## LiMgVO4 (Cmcm)
r2SCAN+rVV10 results
highest Γ-point phonon frequency without LO–TO splitting: 922 1/cm
dominant Raman peak position (700–1400 cm⁻¹ window): 899 1/cm
absolute Raman efficiency of the dominant line in the 700–1400 cm⁻¹ window: 185.3 10⁻⁹ per cm and steradian
area of the most intense Raman band in the 700–1400 cm⁻¹ range as a percentage of the full-spectrum area: 35 %
total Raman scattering efficiency in the 700–1400 cm⁻¹ range (excluding LO modes): 271.6 10⁻⁹ per cm and steradian

## Al2 As2 B1 P1 (P3m1)
HSE06 results
calculated band gap: 1.13 eV

## Sn2Ge3SiN8 (R3m)
PET-OMat-S (machine-learned potential) results
bulk modulus K: 191 GPa

## Au2 Ca1 La2 (P4/mbm)
r²SCAN results
DOS(E$_F$): 1.21 per eV per atom

## P-3m1 BaMg2Sb2(0001) on F-43m InAs(110)
r2SCAN+rVV10 with HSE06 band edges results
valence band offset ΔE$_v$ (positive if lower in the substrate): -0.01 eV
conduction band offset ΔE$_c$ (positive if lower in the substrate): 0.87 eV

## BSe (R-3m), +0.8% biaxial strain in the (0001) plane
HSE06+D3(BJ) results
calculated band gap: 2.39 eV

## Sc6 Se3 Si2 Te1 (C2)
PET-MAD-S 1.6 (machine-learned potential) results
atomic volume: 21.5 Å^3/atom

## C1 Mg2 Rh6 (Fm$\bar{3}$m)
r²SCAN results
remark: metallic, and in good metals electrons carry most of the heat
electronic part of the thermal conductivity at room temperature derived from the electrical resistivity via the W–F law: 46 W/(m K)
bulk-to-shear modulus ratio: 2.22
v$_l$: 6.02 km s⁻¹
shear sound velocity: 3.19 km s⁻¹
average speed of sound: 3.57 km s⁻¹
Debye temperature: 446 K
minimum lattice thermal conductivity: 1.2 W/(m K)

## Hf1 N1 Sc1 Zr2 (P4/mmm)
r²SCAN results
bulk modulus K: 131 GPa

## Au2Ag3 (R-3m)
HSE12s results
atomic volume: 17.7 Å^3/atom

## Sc5Ti (Cmmm)
r²SCAN results
zz component of the Ti electric-field-gradient tensor in its principal axis system: 0.35 ×10²¹ V/m²
Ti-site field-gradient asymmetry parameter: 0.87
absolute value of the nuclear quadrupole coupling constant of titanium: 2.10 MHz
highest pure quadrupole resonance frequency of titanium: 0.414 MHz

## C$_8$H$_8$O$_2$ (P2$_1$/c), $\mathrm{F_{O}}$, Wyckoff position 4e at (0.11, 0.05, 0.87)
r2SCAN+rVV10 with HSE06 band edges results
transition level (+/−) above E$_v$: 1.84 eV
transition level (+/−) below E$_c$: 1.85 eV

## Ca1 Cu2 Mg2 (I4/mmm)
PBEsol results
atomic volume: 20.1 Å^3/atom

## C$_{14}$H$_{12}$Cl$_2$N$_2$ (P2$_1$/c)
r2SCAN+SOC results
hole-band spin splitting: 0.00 meV
valence-band spin-splitting constant: 0.00 eV Å
energy separation of the spin-split conduction bands: 0.00 meV
conduction band spin splitting parameter α$_c$: 0.00 eV Å

## Sm3Sb5O12 (I-43m)
r²SCAN results
effective mass of electrons: 3.70 m0

## amorphous Ge$_{23}$Sb$_{28}$P$_{14}$Te$_{35}$
r2SCAN+rVV10 results
remark: a learned potential made the glass; this method failed its lab check; its conductivities tend to be low
κ$_{AF}$ at 600 K: 0.166 W/(m K)

## PtSnTe (P213), (110) surface, ending in 2 Te over Pt2SnTe, from the bulk band edges
HSE06 results
surface IP: 5.40 eV

## Rh2Pt5 (C2/m)
r²SCAN results
zz component of the Rh electric-field-gradient tensor in its principal axis system: -0.46 ×10²¹ V/m²

## TeO2 (Pbcn)
HSE06 results
calculated band gap: 3.75 eV
measured: TeO2 (P41212): optical gap 3.5 eV

## alpha-MoSi2 (I4/mmm)
PBE+D3 results
bulk modulus K: 223 GPa
measured: bulk modulus 188.7 GPa (tetragonal, 298 K, about 95% dense, 5.966 g/cc)

## C1 Si7 Sn2 (R3m), -1.5% isotropic strain within the (0001) plane
LDA results
density of states N(E) averaged over approximately E$_F$ ± 0.2 eV: 0.117 states/eV per atom
strain-induced change in total energy: 5.142 meV per atom
mean in-plane normal stress in the tension-positive convention: -2.799 GPa

## Au6 Ga1 Zn8 (R$\bar{3}$)
PBEsol results
formation energy per atom: -0.18 eV atom⁻¹

## NaYGeO4 (Pnma)
r²SCAN results
per-atom electron population of the occupied O(2p) states: 5.0
DOS-weighted average of E − E$_{VBM}$ over occupied O 2p states: -1.61 eV

## Mg5 Mn1 Pt6 (Immm)
PET-OMat-S (machine-learned potential) results
G$_{Hill}$: 61.41 GPa
Young's modulus E in the Hill approximation: 158.8 GPa
Hill-averaged Poisson ratio: 0.293
polycrystalline longitudinal elastic wave velocity v$_l$: 4.206 km s⁻¹
polycrystalline transverse sound velocity: 2.275 km s⁻¹
Θ$_D$ (elastic): 301.8 K